Computed values

Within HSE06, LaCu4In (space group F-43m) is found to have a calculated E_g^dir of 0.65 eV and a calculated band gap with SOC of 0.31 eV.
Within r2SCAN0, rutile FeF2 is found to have a calculated E_g^dir of 4.90 eV.
Tl3PmHo2Se6 (space group C2/m) was studied in HSE06 (remark: 4f levels left out), where its calculated E_g^dir equals 2.14 eV, its calculated band gap with SOC equals 1.67 eV and its calculated smallest same-k valence-to-conduction gap with SOC equals 1.96 eV.
Within HSE06, BaP8 (space group P-1) is found to have a calculated E_g^dir of 1.81 eV and a calculated band gap with SOC of 1.44 eV.
Within HSE06, NpBr6Cl (space group C2/m) is found to have a calculated E_g^dir of 1.68 eV.
Within HSE06, Ba4B11O20F (space group Cmc21) is found to have a calculated E_g^dir of 6.69 eV and a calculated band gap with SOC of 6.70 eV.
Within HSE06, Tl2CdFeF6 (space group Immm) is found to have a calculated E_g^dir of 2.31 eV and a calculated band gap with SOC of 2.16 eV.
K2Cr2SnS6 (space group C2/m) was studied in HSE06, where its calculated E_g^dir equals 2.80 eV and its calculated band gap with SOC equals 2.58 eV.